Simulation summary

Formula	Space group	Theory	Result
V4AlC2P	P-6m2, hexagonal	r2SCAN meta-GGA	unscreened Drude plasma frequency ħω_p 3.07 eV; lowest of the three principal unscreened plasma energies 1.70 eV; energy of the lowest-lying plasmon 21.87 eV; solar absorptance at zero transmittance 46 %; fraction of daylight transmitted by a 10-nm-thick film 23 %; hyperbolic bandwidth 0.00 eV
Ba2Ag3In2	Cmcm, orthorhombic	r2SCAN meta-GGA	unscreened Drude plasma frequency ħω_p 3.16 eV; lowest of the three principal unscreened plasma energies 2.81 eV; energy of the lowest-lying plasmon 8.76 eV; negative of the ratio of the real to the imaginary part of the permittivity at 633 nm 0.14; solar absorptance at zero transmittance 42 %; fraction of daylight transmitted by a 10-nm-thick film 27 %